Formula & Space group & Theory & Remark & Result \\
\hline
monoclinic ZrSn2SSe5 & Cm, monoclinic & rVV10 & - & unit cell volume 477.4 Å³; number of atoms in the cell 18 \\
cubic AlCo2Ga & Fm-3m, cubic & PET-OMat-S (machine-learned potential) & - & unit cell volume 188.1 Å³; number of formula units Z 4 \\
orthorhombic Pt2Ge3 & Pnma, orthorhombic & PET-OMat-S (machine-learned potential) & - & unit cell volume (20 atoms) 363.8 Å³ \\
monoclinic SrAl2O4 & C2, monoclinic & PET-OMat-S (machine-learned potential) & - & unit cell volume 398.9 Å³; number of formula units Z 4 \\
orthorhombic Fr2Cs2CuBr3 & Cmmm, orthorhombic & MS1 & - & unit cell volume 833.0 Å³; number of atoms in the cell 16 \\
Mg26O25 & Pmmm & r2SCAN & - & unit cell volume 565.1 Å³; number of atoms in the cell 51 \\
tetragonal Sc2Ru3Cu3C2 & P-4m2, tetragonal & PBE & - & unit cell volume (Z = 1) 131.6 Å³; volume per atom 13.16 Å³ \\
Ti3Fe2Ga & P4/mmm & SevenNet-0 (machine-learned potential) & - & unit cell volume 84.34 Å³; number of atoms in the cell 6; volume per atom 14.06 Å³ \\
In3Ga2B2Bi7 & R3m & PET-OMAD-S (machine-learned potential) & - & unit cell volume (hexagonal axes) 1287 Å³; number of atoms in the cell 42; volume per atom 30.64 Å³ \\
hexagonal HfZn3 & P63/mmc, hexagonal & PBE & doubtful: the cell isn't fully relaxed & unit cell volume (8 atoms) 129.9 Å³ \\
orthorhombic Ta2MoWSi8 & C222, orthorhombic & MACE-MPA-0 (machine-learned potential) & - & unit cell volume 332.9 Å³; number of formula units Z 2 \\
Na3AsS4 & I-43m & PBEsol & - & unit cell volume (Z = 2) 341.1 Å³ \\
akimotoite (MgSiO3) & R-3, rhombohedral & r2SCAN+D3(BJ) & - & unit cell volume (hexagonal axes) 260.1 Å³; number of atoms in the cell 30 \\
monoclinic W2O3I4 & C2/m, monoclinic & r2SCAN+rVV10 & - & unit cell volume (36 atoms) 928.9 Å³ \\
ZnSiN2 & I-42d & PET-OMAD-S (machine-learned potential) & - & unit cell volume (Z = 4) 163.8 Å³; volume per atom 10.24 Å³ \\
Fe3Sb(PO4)6 & R3 & r2SCAN+U & - & unit cell volume (hexagonal axes, 102 atoms) 1348 Å³; volume per atom 13.22 Å³ \\
triclinic Na3InO3 & P-1, triclinic & r2SCAN & - & unit cell volume 212.4 Å³; number of formula units Z 2 \\
tetradymite (Bi2Te2S) & R-3m, rhombohedral & PBE+D3(BJ) & - & unit cell volume (hexagonal axes) 459.2 Å³; number of atoms in the cell 15; volume per atom 30.61 Å³ \\
rhombohedral ordered In0.25Ga0.75P0.75As0.25 & R3m, rhombohedral & MS0 & - & unit cell volume (hexagonal axes) 535.0 Å³; number of atoms in the cell 24 \\
monoclinic ordered In0.5Ga0.25Al0.25Sb0.75As0.25 & Cm, monoclinic & PBE & - & unit cell volume (16 atoms) 504.4 Å³ \\
Sn3Ge2SiN8 & R3m & r2SCAN & - & unit cell volume (hexagonal axes, 42 atoms) 471.7 Å³ \\
hexagonal CdTe & - & PBE+D3 & - & unit cell volume 140.3 Å³; number of atoms in the cell 4; volume per atom 35.07 Å³ \\
tetragonal Cu3AgCl4 & I-42m, tetragonal & r2SCAN & - & unit cell volume 333.8 Å³; number of formula units Z 2 \\
orthorhombic HfTiV2O8 & Cmmm, orthorhombic & PBEsol & - & unit cell volume 252.8 Å³; number of formula units Z 2; volume per atom 10.53 Å³ \\